According to r2SCAN+SOC, electrons in beta-lead(II) tellurite has a thermopower S with 1e+18 carriers/cm³ at 300 K of -578 μV K⁻¹, a thermopower S with 1e+19 carriers/cm³ at 300 K of -382 μV K⁻¹, a thermopower S with 1e+20 carriers/cm³ at 300 K of -202 μV K⁻¹ and a thermopower S with 1e+21 carriers/cm³ at 300 K of -63 μV K⁻¹.

According to HSE06, Si on B's site in Pr2MoB2O9 (P-1) (site 2i at 0.24 0.75 0.84) (remark: 4f levels left out) has an ε(+1/0) − Ev of 3.33 eV and a donor ionization energy (+1/0) of 1.40 eV.

At the r2SCAN level, Mo2AlGe3 (P1) shows a DOS(EF) of 0.31 per eV per atom.

According to r2SCAN, triclinic Ga4O9Sr3 (P-1) has a volume of 15.1 Å^3/atom.

At the AM05 level, tetragonal MoNbTiZn (P4mm) shows a volume of 15.6 Å^3/atom.

At the r2SCAN+rVV10 level, glassy Sn17.5In10.5Ge7O64.9 (remark: a learned potential made the glass; this method failed its lab check; its conductivities tend to be low) shows an AF thermal conductivity at 300 K of 0.744 W m-1 K-1 and a 300 K thermal diffusivity of 0.305 mm²/s.

At the r2SCAN with HSE06's shift level, glassy Si24.4Al6.3B5.9Sr5.5O29N29 (remark: a learned potential made the glass) shows a theoretical optical band gap Eg from the Tauc plot of 5.00 eV and a refractive index at a wavelength of 633 nm of 1.791.

According to r2SCAN, orthorhombic MgSc2Se3 (Immm) has a plasma energy ħω_p of 3.85 eV, a vF,rms of 4.79 ×10⁵ m/s, a ρ0 × λ of 16.8 ×10⁻¹⁶ Ω m², a smallest intraband plasma frequency of 2.32 eV, a largest intraband plasma frequency of 4.75 eV and a ρ0λ along the best axis of 12.1 ×10⁻¹⁶ Ω m².